AM05 predicts that Ag4 Ba1 S4 Sr1 (C2/m) has a unit-cell volume (20 atoms) of 445.5 Å³.